Computed values

Task: estimate the r2SCAN's bands fitted to HSE06's (with spin-orbit coupling) result for orthorhombic S4 Se1 Sn5 in Ama2, No. 40 (temperature: 600, bands: hse06, carriers: holes, doping: 19).
Answer: energy gap Eg of the band structure used, at the HSE06+SOC level 0.87 eV

Task: estimate the r2SCAN's bands fitted to HSE06's (with spin-orbit coupling) result for tetragonal Zn3P2 (temperature: 900, bands: hse06, carriers: holes, doping: 19).
Answer: energy gap Eg of the band structure used, at the HSE06+SOC level 1.16 eV

Task: estimate the r2SCAN's bands fitted to HSE06's (with spin-orbit coupling) result for cubic Ca6 F1 N1 Sn2 in Fm-3m, No. 225.
Answer: energy gap Eg of the band structure used, at the HSE06+SOC level 0.51 eV